Simulation summary

Ca₂SeBr₂ [P3̄m1, #164]
functional: r2SCAN+rVV10
E_hull: 2 meV per atom
cohesive energy of the solid: 4.33 eV/atom
theoretical density: 3.59 g cm⁻³